Calculated properties

A sheet of trigonal AgScP₂Se₆ (space group #163) (4-layer slab) was studied in r²SCAN+D3(BJ)-ATM, where its energy of cleavage equals 0.25 J m⁻².
Within r²SCAN+rVV10, a sheet of Ni3GeTe2 (space group P63/mmc) (1 layer) is found to have an energy of cleavage of 0.48 J m⁻².
A sheet of monoclinic Sn₂ZrSSe₅ (space group #8) (number of layers: 1) was studied in rVV10, where its energy of cleavage equals 0.36 J m⁻².
A sheet of monoclinic ordered InTe₀.₅Se₀.₅ (space group #8) (4-layer slab) was studied in HSE06+D3, where its energy of cleavage equals 0.25 J m⁻².
Within r²SCAN+D3(BJ), a sheet of NbMoS2Se2 (space group Cm) (2 layers) is found to have an energy of cleavage of 0.53 J m⁻².
Within HSE06+D3, a sheet of LiH2N (space group C2/c) (1 layer) is found to have an energy of cleavage of 0.25 J m⁻².
A sheet of monoclinic ZrHfS₂Se₂ (space group #12) (2-layer slab) was studied in r²SCAN+rVV10, where its energy of cleavage equals 0.31 J m⁻².
Within rVV10, a sheet of rhombohedral MnC₂O₆ (space group #148) (number of layers: 1) is found to have an energy of cleavage of 0.31 J m⁻².
A sheet of monoclinic As₂O₃ (space group #5) (2-layer slab) was studied in r²SCAN+D3(BJ), where its energy of cleavage equals 0.24 J m⁻².
Within rVV10, a sheet of hexagonal Pb₂KC₂O₆F (space group #194) (number of layers: 1) is found to have an energy of cleavage of 0.67 J m⁻².